Calculated properties

HSE06 gives GeCl2 [C2/c] a calculated bandgap of 2.96 eV.